Calculated properties

* BaCa4Si3 (P4/mmm, No. 123): r²SCAN plasma frequency 1.53 eV, rms Fermi velocity 2.47 ×10⁵ m/s, resistivity times mean free path 54.9 ×10⁻¹⁶ Ω m², lowest plasma frequency 0.85 eV, highest plasma frequency 1.78 eV, resistivity times mean free path along best axis 41.1 ×10⁻¹⁶ Ω m²
* Ba3Co4Ge4 (I-43m): r²SCAN plasma frequency 1.27 eV, rms Fermi velocity 1.69 ×10⁵ m/s, resistivity times mean free path 57.2 ×10⁻¹⁶ Ω m², spin polarisation of current -44 %
* ScRuIrAl (F-43m, No. 216): r²SCAN plasma frequency 5.47 eV, rms Fermi velocity 5.23 ×10⁵ m/s, resistivity times mean free path 9.18 ×10⁻¹⁶ Ω m²
* Y2Pd3Ga4 (Cmce): r²SCAN plasma frequency 3.17 eV, rms Fermi velocity 3.81 ×10⁵ m/s, resistivity times mean free path 20.5 ×10⁻¹⁶ Ω m², lowest plasma frequency 2.76 eV, highest plasma frequency 3.55 eV, resistivity times mean free path along best axis 16.4 ×10⁻¹⁶ Ω m²